Calculations on As4 Co6 Sc1 in P-6m2 with r2SCAN meta-GGA yield an occupation n_3d per Sc atom of 2.0, a normalized first moment of the occupied Sc 3d projected density of states about EF of -2.91 eV, an occupation n_3d per Co atom of 7.9, a normalized first moment of the occupied Co 3d projected density of states about EF of -2.06 eV, an occupation n_4s per As atom of 1.6 and a normalized first moment of the occupied As 4s projected density of states about EF of -12.61 eV.

Calculations on Ba1 Bi2 Rh2 in Fddd with r2SCAN+rVV10 yield an occupation n_5p per Ba atom of 6.0, a normalized first moment of the occupied Ba 5p projected density of states about EF of -13.79 eV, an occupation n_4d per Rh atom of 8.6, a normalized first moment of the occupied Rh 4d projected density of states about EF of -2.20 eV, an occupation n_6s per Bi atom of 1.7 and a normalized first moment of the occupied Bi 6s projected density of states about EF of -11.38 eV.

With r2SCAN meta-GGA, we obtain for Y2ScAlO6 in P21/c an occupation n_2p per O atom of 5.0 and an occupied O 2p band centre relative to the VBM of -1.83 eV.

Calculations on YMoN2 in Pnma with r2SCAN meta-GGA yield an occupation n_4d per Y atom of 1.5, a normalized first moment of the occupied Y 4d projected density of states about EF of -3.52 eV, an occupation n_4d per Mo atom of 4.5, a normalized first moment of the occupied Mo 4d projected density of states about EF of -3.41 eV, an occupation n_2p per N atom of 4.1 and a normalized first moment of the occupied N 2p projected density of states about EF of -3.88 eV.

With r2SCAN meta-GGA, we obtain for Hf3Zr4TaN8 in R-3m an occupation n_5d per Hf atom of 2.3, a normalized first moment of the occupied Hf 5d projected density of states about EF of -4.98 eV, an occupation n_4d per Zr atom of 2.5, a normalized first moment of the occupied Zr 4d projected density of states about EF of -4.20 eV, an occupation n_5d per Ta atom of 3.3 and a normalized first moment of the occupied Ta 5d projected density of states about EF of -4.47 eV.

With r2SCAN+rVV10, we obtain for Ag2 K1 P2 Rb3 in Pm an occupation n_4p per Rb atom of 6.0, an occupied Rb 4p band centre relative to the VBM of -11.98 eV, an occupation n_3p per K atom of 6.0, an occupied K 3p band centre relative to the VBM of -14.83 eV, an occupation n_4d per Ag atom of 9.8 and an occupied Ag 4d band centre relative to the VBM of -4.09 eV.

With r2SCAN meta-GGA, we obtain for BaCa2Ag2Sn2 in R-3m an occupation n_5p per Ba atom of 6.0, a normalized first moment of the occupied Ba 5p projected density of states about EF of -14.19 eV, an occupation n_4d per Ag atom of 9.9, a normalized first moment of the occupied Ag 4d projected density of states about EF of -4.88 eV, an occupation n_5s per Sn atom of 1.6 and a normalized first moment of the occupied Sn 5s projected density of states about EF of -7.29 eV.

Calculations on Al11 Cu1 Y1 in C2/m with r2SCAN meta-GGA yield an occupation n_4d per Y atom of 2.2, a normalized first moment of the occupied Y 4d projected density of states about EF of -2.58 eV, an occupation n_3d per Cu atom of 9.7, a normalized first moment of the occupied Cu 3d projected density of states about EF of -4.18 eV, an occupation n_3p per Al atom of 2.1 and a normalized first moment of the occupied Al 3p projected density of states about EF of -4.36 eV.

With r2SCAN+rVV10, we obtain for Cs2TeBr4Cl2 in I4/mmm an occupation n_5p per Cs atom of 6.0, an occupied Cs 5p band centre relative to the VBM of -6.97 eV, an occupation n_5s per Te atom of 2.0, an occupied Te 5s band centre relative to the VBM of -10.82 eV, an occupation n_5p per Te atom of 2.8 and an occupation n_4p per Br atom of 5.4.

With r2SCAN meta-GGA, we obtain for In1 Ir1 Tb4 in F-43m an occupation n_5p per In atom of 2.4 and a normalized first moment of the occupied In 5p projected density of states about EF of -2.09 eV.

Calculations on Pt2 Sr5 in C2/c with r2SCAN meta-GGA yield an occupation n_5d per Pt atom of 9.6 and a normalized first moment of the occupied Pt 5d projected density of states about EF of -2.87 eV.

Calculations on Au3 La2 Pd1 Sn2 in P3m1 with r2SCAN meta-GGA yield an occupation n_5d per La atom of 2.1, a normalized first moment of the occupied La 5d projected density of states about EF of -2.66 eV, an occupation n_4f per La atom of 0.2, a normalized first moment of the occupied La 4f projected density of states about EF of -2.27 eV, an occupation n_4d per Pd atom of 9.3 and a normalized first moment of the occupied Pd 4d projected density of states about EF of -2.89 eV.

Calculations on NbPt6Cu in P4/mmm with r2SCAN meta-GGA yield an occupation n_4d per Nb atom of 4.0, a normalized first moment of the occupied Nb 4d projected density of states about EF of -3.87 eV, an occupation n_5d per Pt atom of 8.9, a normalized first moment of the occupied Pt 5d projected density of states about EF of -3.65 eV, an occupation n_3d per Cu atom of 9.8 and a normalized first moment of the occupied Cu 3d projected density of states about EF of -2.00 eV.

With r2SCAN meta-GGA, we obtain for Mg4Zn3 in I4/mmm an occupation n_3d per Zn atom of 10 and a normalized first moment of the occupied Zn 3d projected density of states about EF of -7.81 eV.

Calculations on Ru1 Si3 Th1 in I4mm with r2SCAN meta-GGA yield an occupation n_6d per Th atom of 2.8, a normalized first moment of the occupied Th 6d projected density of states about EF of -3.59 eV, an occupation n_5f per Th atom of 0.6, a normalized first moment of the occupied Th 5f projected density of states about EF of -2.01 eV, an occupation n_4d per Ru atom of 7.6 and a normalized first moment of the occupied Ru 4d projected density of states about EF of -3.02 eV.

With r2SCAN meta-GGA, we obtain for Ge3 Pt4 Sn1 Y2 in P-4m2 an occupation n_4d per Y atom of 2.0, a normalized first moment of the occupied Y 4d projected density of states about EF of -2.73 eV, an occupation n_5d per Pt atom of 9.0, a normalized first moment of the occupied Pt 5d projected density of states about EF of -3.99 eV, an occupation n_5s per Sn atom of 1.3 and a normalized first moment of the occupied Sn 5s projected density of states about EF of -8.17 eV.

Calculations on Bi3 Pt4 Sn1 Sr2 in P-4m2 with r2SCAN+rVV10 yield an occupation n_6s per Bi atom of 1.8, a normalized first moment of the occupied Bi 6s projected density of states about EF of -11.52 eV, an occupation n_6p per Bi atom of 3.5 and a normalized first moment of the occupied Bi 6p projected density of states about EF of -3.73 eV.

Calculations on Ge2 N1 Ti2 Y2 in I4/mmm with r2SCAN meta-GGA yield an occupation n_4d per Y atom of 2.0, a normalized first moment of the occupied Y 4d projected density of states about EF of -2.58 eV, an occupation n_3d per Ti atom of 2.7, a normalized first moment of the occupied Ti 3d projected density of states about EF of -2.52 eV, an occupation n_4s per Ge atom of 1.4 and a normalized first moment of the occupied Ge 4s projected density of states about EF of -9.00 eV.

With r2SCAN+rVV10, we obtain for Bi1 La2 Te6 Tl3 in C2/m an occupation n_6s per Bi atom of 2.0, an occupied Bi 6s band centre relative to the VBM of -11.12 eV, an occupation n_6p per Bi atom of 2.5, an occupation n_5s per Te atom of 1.7, an occupied Te 5s band centre relative to the VBM of -10.64 eV and an occupation n_5p per Te atom of 4.4.

With r2SCAN+rVV10, we obtain for Bi3 La2 Sn3 in Pmmm an occupation n_5d per La atom of 2.2, a normalized first moment of the occupied La 5d projected density of states about EF of -2.86 eV, an occupation n_4f per La atom of 0.2, a normalized first moment of the occupied La 4f projected density of states about EF of -1.11 eV, an occupation n_5s per Sn atom of 1.6 and a normalized first moment of the occupied Sn 5s projected density of states about EF of -6.94 eV.

Calculations on Ca2 Ga7 In1 in P-4m2 with r2SCAN meta-GGA yield an occupation n_5s per In atom of 1.0, a normalized first moment of the occupied In 5s projected density of states about EF of -6.21 eV, an occupation n_5p per In atom of 2.1, a normalized first moment of the occupied In 5p projected density of states about EF of -4.13 eV, an occupation n_4s per Ga atom of 1.1 and a normalized first moment of the occupied Ga 4s projected density of states about EF of -6.85 eV.

With r2SCAN meta-GGA, we obtain for Ti2MoSn in P4/mmm an occupation n_3d per Ti atom of 2.9, a normalized first moment of the occupied Ti 3d projected density of states about EF of -1.81 eV, an occupation n_4d per Mo atom of 5.5, a normalized first moment of the occupied Mo 4d projected density of states about EF of -1.99 eV, an occupation n_5s per Sn atom of 1.3 and a normalized first moment of the occupied Sn 5s projected density of states about EF of -8.42 eV.

Calculations on Ag1 Sc6 Te2 in Pnma with r2SCAN meta-GGA yield an occupation n_3d per Sc atom of 1.9, a normalized first moment of the occupied Sc 3d projected density of states about EF of -1.36 eV, an occupation n_4d per Ag atom of 9.7, a normalized first moment of the occupied Ag 4d projected density of states about EF of -5.47 eV, an occupation n_5s per Te atom of 1.7 and a normalized first moment of the occupied Te 5s projected density of states about EF of -12.62 eV.

With r2SCAN+rVV10, we obtain for C15H18ClNO in P-1 an occupation n_2p per N atom of 3.2, an occupied N 2p band centre relative to the VBM of -4.29 eV, an occupation n_3p per Cl atom of 5.1 and an occupied Cl 3p band centre relative to the VBM of -3.33 eV.